DFT results

hexagonal NaSnP (P6$_3$mc) by rev-vdW-DF2 → volume of the conventional unit cell 153.4 Å³, number of atoms in the cell 6
trigonal ScLa (P$\bar{3}$m1) by r²SCAN+SOC → unit cell volume 123.1 Å³, number of atoms in the cell 4